Computed values

| formula | method | remark | vibrational entropy at 300 K [k_B per atom] | E_ZPE [meV atom⁻¹] |
|---|---|---|---|---|
| a-Ta-Ir-Si (21 at.% Ir and 14 at.% Si, balance Ta) | DFT (r2SCAN) | a learned potential made the glass | 4.49 | 28.8 |
| amorphous Al56Si44 oxynitride with 5% N | r2SCAN+rVV10 | a learned potential made the glass | 1.61 | 97.8 |
| non-crystalline tantalum yttrium oxide (Ta0.78Y0.22O2.28) | r2SCAN+rVV10 | a learned potential made the glass | 2.44 | 70.2 |
| amorphous Al65Ti19Hf16 oxide | r2SCAN+rVV10 | a learned potential made the glass | 1.78 | 84.0 |
| amorphous Hf68Nb17Si15 oxide | r2SCAN+rVV10 | a learned potential made the glass | 2.31 | 73.8 |
| non-crystalline hafnium strontium silicon zirconium oxide (Sr/(Hf+Sr+Si+Zr) = 0.19, Si/(Hf+Sr+Si+Zr) = 0.18, Zr/(Hf+Sr+Si+Zr) = 0.11) | r2SCAN+rVV10 | a learned potential made the glass | 2.44 | 71.4 |
| non-crystalline HfSiON (33.8 at.% Hf, 4.6 at.% Si, 30.8 at.% O and 30.8 at.% N) | r2SCAN+rVV10 | a learned potential made the glass | 2.38 | 72.3 |
| amorphous Si49C40N11 at 2.800 g/cm³ | r2SCAN+rVV10 | a learned potential made the glass | 1.26 | 101 |